Computed values

Formula  Space group  System  Method  Remark  Result
RbAu3Sn4  P4/mmm  -  r2SCAN  -  bulk modulus 59 GPa
Ba2Ag4Bi3Sb  P-4m2  -  r²SCAN+rVV10  -  ΔEf -0.48 eV atom⁻¹
BaPdZnAl  R3m  (11-20) face, 4.4 Å film  HSE06  doubtful: it includes the strain energy of another functional's geometry  surface energy γ 0.81 J/m^2
Ca3ScIn12  P4/mmm  -  r2SCAN  -  imaginary dielectric function ε2 (interband only) at 3 eV 7.4; imaginary dielectric function ε2 (interband only) at 5 eV 5.1
ScCoPtIn  F-43m  -  r2SCAN  -  N(EF) with SOC 0.27 per eV per atom
TaNbCuAl3  R3m  +1% uniaxial strain along [1-100]  PBEsol  -  lowest optical-branch frequency at the BZ center (negative for an imaginary mode) 117.4 cm⁻¹
PtCuGa2  I-4m2  -  PET-OMat-S (machine-learned potential)  without LO-TO splitting  maximum zone-center phonon frequency (no LO-TO splitting) 193 cm⁻¹
Rb2HgBrCl3  Immm  -  r²SCAN+rVV10  -  average net Bader charge per Rb atom 0.88 e; average net Bader charge per Hg atom 0.88 e; average net Bader charge per Br atom -0.57 e; average net Bader charge per Cl atom -0.69 e